Simulation summary

Compound & Symmetry & Functional & Remark & Result \\
\hline
VSbO5 & P212121 & r²SCAN+U+rVV10 & - & unit cell volume (28 atoms) 420.6 Å³ \\
Fe5Ga3 & Cmmm & r2SCAN meta-GGA & - & unit cell volume (Z = 2) 203.4 Å³; volume per atom 12.71 Å³ \\
InGaPAs & R3m & DFT (PBE) & - & cell volume (hexagonal axes) 302.8 Å³; number of atoms in the cell 12 \\
In₂WO₆ & P321, trigonal & r²SCAN+rVV10 & - & cell volume V 328.1 Å³; number of atoms in the cell 27 \\
Lu₂Re₃Al & P6₃/mmc, hexagonal & r2SCAN meta-GGA & - & unit-cell volume (Z = 2) 214.9 Å³; volume per atom 17.91 Å³ \\
TiMo₃N₄ & C2/m, monoclinic & PET-OMAD-S (machine-learned potential) & - & conventional cell volume (16 atoms) 155.3 Å³ \\
AgIn2SbTe2 & I-4m2 & HSE06+D3 & - & volume of the conventional unit cell (Z = 2) 392.5 Å³ \\
Th2CF2 & R-3m & r²SCAN+rVV10 & - & volume of the unit cell (hexagonal axes, 15 atoms) 260.9 Å³; volume per atom 17.39 Å³ \\
LuPb₂NbO₆ & P4/mmm, tetragonal & DFT (PBE) & - & conventional cell volume (Z = 1) 147.4 Å³ \\
Hf₅ScRu₄Ga₂ & I4/mmm, tetragonal & r2SCAN meta-GGA & - & volume of the unit cell 413.6 Å³; number of atoms in the cell 24 \\
Sr₂TiTaO₆ & P4/mmm, tetragonal & DFT (PBE) & - & unit cell volume (10 atoms) 129.3 Å³; volume per atom 12.93 Å³ \\
Ta5Si & R-3m & SevenNet-0 (machine-learned potential) & - & volume of the unit cell (hexagonal axes, 18 atoms) 315.2 Å³ \\
titanium(IV) oxide & P3₂21, trigonal & DFT-LDA & - & volume of the unit cell 173.1 Å³; number of formula units Z 3 \\
SrHfSb₂Te₂ & P4mm, tetragonal & WC & - & cell volume V (Z = 1) 165.5 Å³; volume per atom 27.59 Å³ \\
Sr₂AuHg & Fm3̄m, cubic & r²SCAN+rVV10 & - & unit cell volume (Z = 4) 457.4 Å³ \\
MgHfMn₂ & Pmc2₁, orthorhombic & r2SCAN meta-GGA & - & unit cell volume 844.3 Å³; number of formula units Z 12 \\
LaAgSbF & P4/nmm, tetragonal & PET-MAD-S 1.6 (machine-learned potential) & - & volume of the conventional unit cell 171.8 Å³; number of atoms in the cell 8; volume per atom 21.48 Å³ \\
GaAl₃O₆ & R3, rhombohedral & vdW-DF & - & unit cell volume (hexagonal axes) 280.4 Å³; number of formula units Z 3 \\
Li6Ba6BeB47 & P4mm & r2SCAN meta-GGA & - & unit-cell volume (Z = 1) 628.2 Å³; volume per atom 10.47 Å³ \\
MgV₂Se₄ & C2/m, monoclinic & HSE06+D3 & - & unit cell volume 272.0 Å³; number of formula units Z 2; volume per atom 19.43 Å³ \\
Hf₄TaNbSe₆Te₆ & P1, triclinic & rVV10 & - & volume of the unit cell 498.8 Å³; number of atoms in the cell 18; volume per atom 27.71 Å³ \\
dicalcium cuprate & Immm, orthorhombic & HSE06 hybrid DFT & - & unit cell volume 149.9 Å³; number of atoms in the cell 12 \\
Y3CuAg2Mg3 & Amm2 & r2SCAN meta-GGA & - & cell volume V 409.4 Å³; number of atoms in the cell 18 \\
Co₃Cu₂Ge & Cmmm, orthorhombic & MACE-MPA-0 (machine-learned potential) & - & unit cell volume (Z = 2) 138.9 Å³ \\
RbZnP & P6₃/mmc, hexagonal & WC & - & cell volume 153.1 Å³; number of atoms in the cell 6 \\
Sr₂Si₅N₈ & Pmn2₁, orthorhombic & PBE0 & - & volume of the unit cell 362.7 Å³; number of formula units Z 2 \\
CaMg₃Si₂ & Pn3̄m, cubic & DFT (PBEsol) & - & volume of the unit cell 281.9 Å³; number of formula units Z 2; volume per atom 23.49 Å³ \\
CoNi₄Fe₃ & Cmm2, orthorhombic & DFT (PBEsol) & - & volume of the unit cell 171.2 Å³; number of formula units Z 2 \\
TaWCr2N2 & P4mm & DFT (PBE) & doubtful & volume of the conventional unit cell (6 atoms) 65.99 Å³; volume per atom 11.00 Å³ \\
Ti₄ZnAl₅ & P4/m, tetragonal & r2SCAN meta-GGA & - & volume of the conventional unit cell (Z = 1) 157.7 Å³; volume per atom 15.77 Å³ \\
chromium(III) nitride & P6₃/mmc, hexagonal & SevenNet-0 (machine-learned potential) & - & volume of the unit cell 65.00 Å³; number of formula units Z 4 \\
Co₃InC & Pm3̄m, cubic & HSE12s & - & unit cell volume (Z = 1) 52.64 Å³; volume per atom 10.53 Å³ \\